formula & symmetry & case & functional & remark & result \\
\hline
VRhAs & Pnma & (210) surface, ending in As over V, from the bulk band edges & HSE & - & surface ionisation energy 4.3 eV \\
Li2CaLuF8 & I-4 & - & r²SCAN & - & volume per atom 12 Å3/atom \\
CsTbCdTe3 & Cmcm, No. 63 & - & r2SCAN and r2SCAN+rVV10 & - & low-frequency dielectric constant 12 \\
PtCo2Ni2Al5 & R3m & - & HSEsol & doubtful & spin polarization near E_F 31.37 %; largest single-site spin moment (m_max) 1.550 Bohr magnetons \\
Ba11GaSb9 & Iba2 & - & r2SCAN+rVV10 & - & ⟨V_Bader⟩(Ba) 30.6 Å3; ⟨V_Bader⟩(Ga) 23.3 Å3; ⟨V_Bader⟩(Sb) 50.8 Å3 \\
Ba2MnO3F & P4/nmm, No. 129 & - & r2SCAN+U & - & mean phonon frequency 232 cm-1; Debye temperature from the mean lattice vibrational frequency 445 K; widest phononic band gap 0 cm-1; energy of zero-point lattice vibrations 43.1 meV/atom; specific heat at constant volume at 298 K 0.390 J/(g K) \\
CaHfO3/KTa0.75Nb0.25O3 grown on SrTiO3(001) & - & - & a dielectric-dependent hybrid + spin-orbit coupling & - & valence band offset E_v(CaHfO3) − E_v(KTa0.75Nb0.25O3) -0.047 eV; calculated band gap E_g of CaHfO3 6.712 eV; calculated band gap E_g of KTa0.75Nb0.25O3 3.551 eV \\
AgAlS2(101)/SrTiO3(110) interface & - & - & r2SCAN+rVV10 with HSE06 band edges & - & valence band offset E_v(AgAlS2) − E_v(SrTiO3) 1.14 eV; conduction band offset E_c(AgAlS2) − E_c(SrTiO3) 0.998 eV \\